First-principles data

HSE06+SOC predicts that positive charge carriers (holes) in HfVO$_4$F (C2/m) (remark: The holes are so heavy that they may hop rather than move in bands, which the calculation assumes) has a Seebeck coefficient (1e+18 cm⁻³ doping, 900 K) of 817 μV K⁻¹, a Seebeck coefficient (1e+19 cm⁻³ doping, 900 K) of 619 μV K⁻¹, a Seebeck coefficient (1e+20 cm⁻³ doping, 900 K) of 420 μV K⁻¹ and a Seebeck coefficient (1e+21 cm⁻³ doping, 900 K) of 217 μV K⁻¹. r2SCAN gives V$_2$CrPd$_6$ (Fmmm) a maximum sphere-projected spin moment of 3.05 Bohr magnetons. r²SCAN+U gives NiCoF4 (Cmmm) (at 600 K) a lattice thermal conductivity (κ$_l$) along [100] of 4.9 W/m·K, a lattice thermal conductivity along the b axis of 4.4 W/m·K and a c-axis lattice thermal conductivity of 8.1 W/m·K. r2SCAN predicts that chalcopyrite MgSiN2 (I-42d) has a N-site V$_{zz}$ of 2.26 ×10²¹ V/m², an electric field gradient asymmetry η at the nitrogen nucleus of 0.61, an absolute value of the nuclear quadrupole coupling constant of nitrogen of 1.12 MHz and a position of the highest-frequency peak in the nitrogen NQR spectrum of 1.01 MHz. r2SCAN predicts that WNiPt$_3$ (C2/c) has a C$_{44}$ of 89.6 GPa, a C$_{55}$ of 113 GPa, a C$_{66}$ of 119 GPa, a C$_{15}$ of 33.7 GPa, a C$_{25}$ of -49.0 GPa and a C$_{35}$ of 4.2 GPa. r2SCAN predicts that La$_2$Pd$_{12}$Si$_7$ (P$\bar{3}$) has an ε$_2$ at 3 eV excluding the intraband (Drude) term of 10 and an ε$_2$ at 5 eV excluding the intraband (Drude) term of 8.0. HSE06 gives IrGeP (Pmn2$_1$) a calculated band gap E$_g$ of 0.5 eV. r2SCAN gives Ba3ZrTi2O9 (Amm2) (at 12 GPa) a cell length a of 4.006 angstrom, a lattice parameter b of 5.626 angstrom, a cell length c of 16.88 angstrom, a calculated density of 6.486 g/cm^3, a mean nearest-neighbor separation of 2.119 angstrom and a d$_{min}$(Zr–first shell) of 2.003 angstrom.